Simulation summary

DFT (r2SCAN) predicts that rhombohedral NaTlB2Cl8 (R-3, No. 148) has a bandgap (r2SCAN, SOC not included) of 5.90 eV.
DFT (r2SCAN) gives tetragonal pentaniobium trisilicide (I4/mcm, No. 140) (at 600 K) an ω at 50% κ_ph accumulation of 93 cm-1 and an ω at 90% κ_ph accumulation of 148 cm-1.